DFT results

## melt-quenched amorphous As21Ge41Se16Te22
r²SCAN+rVV10 results
remark: a learned potential made the glass; this method failed its lab check; its conductivities tend to be low
Allen-Feldman thermal conductivity (600 K): 0.177 W/(m K)

## C10H14Cu2N4O8 (P-1)
r²SCAN+rVV10 results
energy above hull: 220 meV/atom
cohesive energy: 4.68 eV/atom
density: 2.18 g/cm³

## Al11IrLa (C2/m)
r²SCAN results
electrons per atom (filled shells, La 5d): 2.5
band centre from the Fermi level (filled shells, La 5d): -2.77 eV
electrons per atom (filled shells, La 4f): 0.2
band centre from the Fermi level (filled shells, La 4f): -1.28 eV
electrons per atom (filled shells, Ir 5d): 8.2
band centre from the Fermi level (filled shells, Ir 5d): -3.85 eV

## Al7Cu24Sc (Fm-3m)
r²SCAN results
density: 7.42 g/cm³
energy above competing phases: 45 meV/atom
cohesive energy: 4.00 eV/atom
states at Fermi level: 0.28 per eV per atom

## Al3As4Ga (P-43m), V(As) defect, in the growth that favours it most
r²SCAN with HSE06 band edges results
remark: further charges may be stable
formation energy with Fermi level at valence band top (charge +3): 1.94 eV
formation energy with Fermi level at valence band top (charge +2): 2.26 eV
formation energy with Fermi level at valence band top (charge +1): 2.44 eV
formation energy with Fermi level at valence band top (charge 0): 3.57 eV
formation energy with Fermi level at valence band top (charge -1): 4.57 eV
formation energy with Fermi level at valence band top (charge -2): 6.60 eV

## Sc2Te3 (Fdd2)
r²SCAN+rVV10 results
hole mass (along c): 0.54 m_e
hole mass (along a): 0.72 m_e
hole mass (along b): 0.96 m_e

## CuNi4Sc (F-43m), Cu(Sc)⁰ defect, 24-atom cell
HSE results
density of states within about 0.4 eV of the Fermi level: 0.618 states/eV per atom

## MgO2Zn (P-4m2), +2% uniaxial strain along [001]
GGA-PBEsol results
calculated band gap: 1.9 eV
experiment: Mg0.5Zn0.5O (alloy): band gap 4.5 eV (film)